We ran r2SCAN with HSE06's shift on Zr₀.₅₄Ti₀.₂₆Al₀.₂O₁.₉ glass (remark: a learned potential made the glass) and found that its calculated Tauc gap is 4.395 eV and its refractive index at 633 nm is 2.171.
When ScPdAg in Cmcm is calculated with DFT (r2SCAN), the elastic constant (C11) is 144 GPa, the elastic constant (C12) is 98.1 GPa, the elastic constant (C13) is 120 GPa, the elastic constant (C22) is 156 GPa, the elastic constant (C23) is 67.6 GPa and the elastic constant (C33) is 152 GPa.
When TmSnGe in Cmcm is calculated with DFT (r2SCAN), the interband ε2 (0.5 eV) is 57, the interband ε2 (0.75 eV) is 43, the interband ε2 (1 eV) is 28, the interband ε2 (1.25 eV) is 23, the interband ε2 (1.5 eV) is 21 and the interband ε2 (2 eV) is 17.
When Sr5ZnGa4 in P4/mmm is calculated with DFT (r2SCAN), the states at the Fermi level is 0.55 per eV per atom.
We ran r2SCAN+rVV10 with HSE06 band edges on a bromine vacancy (VBr) in RbTi₂Br₉ in P2/c (on the 4g position, fractional coordinates 0.29, 0.4, 0.45) (remark: further charges may be stable) and found that its transition level above valence band (+1/0) is 1.67 eV and its transition level below conduction band (+1/0) is 1.03 eV.
We ran DFT (r2SCAN) on K₃LiZn₂F₈ in P3̄m1 and found that its nearest neighbours (Zn–F) is 1.84 Å, its nearest neighbours (Li–F) is 2.05 Å and its nearest neighbours (K–F) is 2.47 Å.
We ran DFT (r2SCAN) on CaMn2AsN in Cmcm and found that its mean field temperature is 1490 K, its Curie Weiss temperature is -2790 K, its magnon bandwidth is 236 meV and its fastest magnon speed is 81 km/s.
We ran PET-OMAD-S (machine-learned potential) on LaAl₂Si₂ in P3̄m1 (remark: without LO-TO splitting) and found that its highest zone-center phonon is 362 cm-1.
When Cr₆RuSi in Pm3̄ is calculated with DFT (r2SCAN) (remark: metallic, and in good metals electrons carry most of the heat), the bulk over shear modulus is 1.01, the longitudinal sound speed is 6.22 km/s, the transverse sound speed is 4.06 km/s, the mean sound speed is 4.45 km/s, the Debye temperature is 570 K and the minimum lattice thermal conductivity is 1.5 W/(m K).
We ran DFT (r2SCAN) on LaGaSi in Pmma and found that its absorption of a small sphere in water (400 to 700 nm) is 16 μm²/μm³ and its absorption of a small sphere in water (700 to 1350 nm) is 4.7 μm²/μm³.
We ran DFT (r2SCAN) on CuIrF₆ in C2/c and found that its hole mass (at 18° from [10−1]) is 4.2 m_e, its hole mass (at 17° from [101]) is 18 m_e and its hole mass (along b) is 23 m_e.
When Sb on Y's site in cubic Y2O3 in Ia-3 (site 8a at 0 0 0) is calculated with r2SCAN with HSE06 band edges, the emission width at 300 K (electron capture at charge +1) is 0.68 eV.